DFT results

Ba$_2$Cu$_4$Zr$_3$S$_{10}$ (C2/m)
functional: DFT (PBEsol)
unit-cell volume (38 atoms): 816.2 Å³

TaWRh6 (P4/mmm)
functional: PET-OMat-S (machine-learned potential)
conventional cell volume (Z = 1): 116.5 Å³
volume per atom: 14.56 Å³

LaPdAg$_2$ (R3m)
functional: DFT (PBEsol)
volume of the unit cell (hexagonal axes, Z = 3): 259.2 Å³

Li$_2$HfO$_3$ (lithium hafnate) (C2/m)
functional: MACE-MPA-0 (machine-learned potential)
volume of the unit cell: 246.8 Å³
number of formula units Z: 4